DFT results

With DFT (PBEsol), we obtain for Ni₃P₂ [P4̄m2, tetragonal] (+2% axial strain in the [100] direction) an electronic DOS in a window of about ±0.2 eV centered on the Fermi energy of 0.724 states/eV per atom, a strain energy of 1.030 meV atom⁻¹ and a uniaxial stress (tension positive) of 1.056 GPa.
Calculations on C₇H₇ClO₄ [P1̄, triclinic] (under 0.5 GPa pressure) with rVV10 yield a lowest q = 0 optical phonon frequency ν_opt (minus sign if imaginary) of 44.44 1/cm.
With r2SCAN meta-GGA, we obtain for Mg2HfFeRh4 [P4/mmm] a Hf 5d contribution to N(E_F) in states per eV per Hf atom of 0.26, a Fe 3d contribution to N(E_F) in states per eV per Fe atom of 0.19 and a Rh 4d contribution to N(E_F) in states per eV per Rh atom of 0.12.
With optB88-vdW, we obtain for BaIrPtGa₂ [P4/nmm, tetragonal] (remark: doubtful: it includes the strain energy of another functional's geometry) a heat of formation of -0.71 eV/atom.
Calculations on a (100)-oriented surface of BaYMn₂O₅ [P4/mmm, tetragonal] (Mn₂O₃-terminated, with BaYO₂ beneath) with r2SCAN meta-GGA yield a vacuum work function of 4.44 eV.
With r2SCAN meta-GGA, we obtain for LaZr₃ [P4/mmm, tetragonal] a CIELAB lightness L* of 84, a CIELAB a* of 2, a CIELAB b* of 2 and a C* value in CIELAB color space of 3.
Calculations on Ca₃Zn₂O₅ [P3m1, trigonal] with r2SCAN meta-GGA yield a density ρ of 4.22 g/cm³, an E_hull (compound itself excluded from the hull) of 38 meV atom⁻¹, a cohesive energy of 4.89 eV/atom and a DOS at E_F of 0.06 per eV per atom.
Calculations on La₇Rh₄Pt [Cm, monoclinic] with r2SCAN meta-GGA yield a distance between the nearest lanthanum and rhodium atoms of 2.84 Å and a distance between the nearest lanthanum and platinum atoms of 2.93 Å.
With r2SCAN meta-GGA, we obtain for Sc₃MgPd₄ [I4/mmm, tetragonal] a mean Bader effective charge Q_B of Sc of 1.61 e, a mean Bader effective charge Q_B of Mg of 1.56 e and a mean Bader effective charge Q_B of Pd of -1.59 e.
With r2SCAN+rVV10, we obtain for LiPbSeI [R3m, rhombohedral] an energy above the hull (EAH) of 44 meV atom⁻¹, a cohesive energy of 3.19 eV/atom, a density ρ of 6.16 g/cm³ and a formation energy per atom including spin-orbit coupling of -0.917 eV/atom.
Calculations on Hf2TiO5 [P1] with r2SCAN+U yield a highest magnetic moment on any atom of 1.40 μ_B and a saturation magnetization of 0.24 T.
With r2SCAN meta-GGA, we obtain for BaPt2Sb2 [C2/m] a worst-axis ρ_0λ of 57.6 ×10⁻¹⁶ Ω m².
Calculations on TaWCo₆ [P6̄m2, hexagonal] with r2SCAN meta-GGA yield a worst-axis ρ_0λ of 20.6 ×10⁻¹⁶ Ω m².
Calculations on CeCu6O8Br [Fm-3m] with r2SCAN meta-GGA yield a paramagnetic Curie temperature θ_p of -114 K.
With r2SCAN meta-GGA, we obtain for NdY₃S₆ [P2₁/m, monoclinic] (remark: without LO-TO splitting) an ω_max(Γ) of 349 1/cm.
Calculations on AuSb₂H₄F₁₆ [P1̄, triclinic] with r2SCAN+rVV10 yield a Pugh's ratio B/G of 2.12, a v_l of 2.74 km s⁻¹, a shear wave velocity of 1.47 km s⁻¹, a Debye sound velocity v_D of 1.64 km s⁻¹, a θ_D of 214 K and a minimum lattice thermal conductivity of 0.61 W m⁻¹ K⁻¹.
With r2SCAN meta-GGA, we obtain for YIr3Si7 [R-3c] a heat of formation of -0.75 eV/atom.
Calculations on Mg2SnSiN4 [I-42m] with r2SCAN meta-GGA yield a m_h* (ab plane) of 1.0 m_0.
Calculations on Ba₄CuAuBi₂ [P4/mmm, tetragonal] with BEEF-vdW yield a directionally averaged hole effective mass (harmonic mean) of 0.172 m_0.
Calculations on C₁₀H₁₅As₅Cu₂FeI₂ [P1̄, triclinic] with r2SCAN+rVV10 yield an energy above the hull (EAH) of 80 meV atom⁻¹, a cohesive energy of 4.20 eV/atom, a density ρ of 3.29 g/cm³ and a formation energy per atom including spin-orbit coupling of -0.093 eV/atom.
Calculations on S on O's site in Sc2(SeO3)3 [P63/m] (site 12i at 0.17 0.75 0.58, in the growth that favours it most) with r2SCAN with HSE06 band edges (remark: further charges may be stable) yield a formation energy (E_F = E_g/2) of 3.74 eV.
Calculations on a randomly mixed alloy of (AlₓLu₁₋ₓ)₂O₃ (x = 0.979) [R3̄c, rhombohedral] with HSE06 hybrid DFT yield a calculated E_gap of 7.89 eV.
With r2SCAN+rVV10, we obtain for NaCeAuSe3 [P21/m] a N(E_F) including spin-orbit coupling of 0.61 per eV per atom.
Calculations on PrBr₃(101̄1) deposited on Ge(100) with r2SCAN+rVV10 yield a work of separation of 0.526 J m⁻², a shortest interfacial contact distance of 2.68 Å and a dipole-induced potential shift at the interface of 0.233 eV.
Calculations on Mg₂AgGa₅ [I4/mmm, tetragonal] with r2SCAN meta-GGA yield an optical dielectric constant (real part, 633 nm) of -38 and an Im(ε) at 633 nm of 21.
Calculations on an O atom occupying a N lattice site (ON) (next to 5 Sc and 1 Y) in YScN₂ [C2/m, monoclinic] (1 of 16 replaced) with DFT-LDA yield a calculated highest occupied to lowest unoccupied eigenvalue gap of 0.000 eV.
Calculations on ScVP [P4/nmm] with r2SCAN meta-GGA yield an absorptive part ε_2 of the interband dielectric function averaged from 800 to 2500 nm of 31.
With HSE06 hybrid DFT, we obtain for CuZnHgBS₄ [I4̄, tetragonal] a calculated E_gap of 1.91 eV.
With r2SCAN meta-GGA, we obtain for α-Ga₄GeO₈ an elastic stiffness constant C46 of -6.3 GPa.
With r2SCAN+U shifted to the HSE06 gap, we obtain for Sr₃LaMn₂Ti₂O₁₂ [R3̄m, rhombohedral] a n_⊥c (λ = 589 nm) of 2.91 and a n (E ∥ c, λ = 589 nm) of 2.83.
Calculations on Rh₂ZnGa [Fm3̄m, cubic] with r2SCAN meta-GGA (remark: metallic, and in good metals electrons carry most of the heat) yield a Pugh's ratio B/G of 2.18, a v_l of 5.64 km s⁻¹, a shear wave velocity of 3.01 km s⁻¹, a Debye sound velocity v_D of 3.36 km s⁻¹, a θ_D of 422 K and a minimum lattice thermal conductivity of 1.2 W m⁻¹ K⁻¹.
Calculations on Bi₄SnTe₇ [P3̄m1, trigonal] with r2SCAN+SOC (remark: The undoped crystal's own electrons and holes change the coefficient by 10 μV/K or more up to 10¹⁹ per cm³ at 300 K, up to 10²⁰ at 600 K and up to 10²⁰ at 900 K, and the second set's often at heavier doping and lower temperature too. Those values, of which some even have their sign reversed, hang on the gap, and on giving electrons and holes the same relaxation time. r2SCAN usually makes a gap too narrow. HSE06 gives these bands a gap of 0.06 eV) yield an intrinsic a-axis thermopower at 300 K of 45 μV/K.